Calculated properties

AlN in F-43m was studied in TPSS, where its unit-cell volume equals 84.42 Å³ and its number of atoms in the cell equals 8. Within BLYP, Cs2Ba3P4O14 in P212121 is found to have a conventional cell volume of 1765 Å³ and a number of formula units Z of 4. RbNaFe2O4 (rubidium sodium iron oxide) in P21 was studied in GGA-PBE, where its cell volume V equals 247.8 Å³ and its number of formula units Z equals 2. Within MACE-MPA-0 (machine-learned potential), perovskite KZnF3 in Pm-3m is found to have a unit-cell volume (Z = 1) of 70.97 Å³. cubic aluminum phosphide was studied in r²SCAN, where its unit cell volume (8 atoms) equals 163.9 Å³. GaIn5P3As3 in P31m was studied in r²SCAN, where its cell volume V (Z = 1) equals 312.7 Å³. TaWPd2 in P4mm was studied in r²SCAN+SOC, where its cell volume V (4 atoms) equals 63.43 Å³. selenium (Se) in C2/m was studied in r²SCAN, where its volume of the conventional unit cell (6 atoms) equals 137.7 Å³. PtNi3Si4 (platinum nickel silicide) in Pm was studied in GGA-PBE, where its conventional cell volume equals 104.3 Å³ and its number of formula units Z equals 1. Within r²SCAN, Pt3CuB in P-62m is found to have a unit cell volume (Z = 3) of 204.1 Å³. Within r²SCAN, SrSnZr2O6 (strontium tin zirconium oxide) in R3 is found to have a volume of the unit cell (hexagonal axes, Z = 3) of 478.2 Å³. intermetallic Sc2Pt3Al in R-3m was studied in rMS-RPBEl, where its volume of the unit cell (hexagonal axes, 18 atoms) equals 304.9 Å³. strontium hexaboride (SrB6) in Pm-3m was studied in DFT-LDA, where its volume of the conventional unit cell equals 70.70 Å³ and its number of formula units Z equals 1. Cu3AsSe2S2 in Cmm2 was studied in PET-MAD-S 1.6 (machine-learned potential), where its cell volume V equals 314.4 Å³, its number of atoms in the cell equals 16 and its volume per atom equals 19.65 Å³. Within r²SCAN, intermetallic Yb3YMg3Al in R-3m is found to have a cell volume (hexagonal axes) of 646.1 Å³ and a number of formula units Z of 3. Within GGA-PBEsol, RuPt2NiAl4 in Cmmm is found to have a volume of the unit cell of 214.2 Å³, a number of formula units Z of 2 and a volume per atom of 13.39 Å³. intermetallic Ta2MoOs in Fm-3m was studied in r²SCAN, where its volume of the unit cell equals 259.4 Å³ and its number of formula units Z equals 4. ScZr2N3 (scandium zirconium nitride) in P4/nmm was studied in r²SCAN, where its cell volume equals 142.0 Å³, its number of atoms in the cell equals 12 and its volume per atom equals 11.83 Å³. Within r²SCAN, intermetallic CaLaPb in Pnma is found to have a volume of the unit cell (Z = 4) of 405.0 Å³. Within r²SCAN, Cs3RuF6 (cesium ruthenium fluoride) in C2/m is found to have a unit-cell volume (Z = 2) of 431.0 Å³. Am3CmV4O16 in C222 was studied in r²SCAN, where its conventional cell volume (48 atoms) equals 685.0 Å³ and its volume per atom equals 14.27 Å³. Lu2ScInN4 (lutetium scandium indium nitride) in P4/mmm was studied in PET-MAD-S 1.6 (machine-learned potential), where its unit-cell volume (8 atoms) equals 100.8 Å³. Within GGA-PBEsol, IrCo3 in Pm-3m is found to have a unit cell volume of 45.90 Å³ and a number of atoms in the cell of 4. intermetallic BaAlPb in P-6m2 was studied in vdW-DF2, where its volume of the conventional unit cell equals 113.4 Å³ and its number of formula units Z equals 1.